Simulation summary

With DFT-PBEsol, we obtain for Ga2MgN4Sn [I-42m, tetragonal] a cell volume of 201.7 Å³ and a number of atoms in the cell of 16. Calculations on Na2CrSiSe4 [Pc] with DFT-PBE yield a cell volume of 439.4 Å³, a number of formula units Z of 2 and a volume per atom of 27.46 Å³.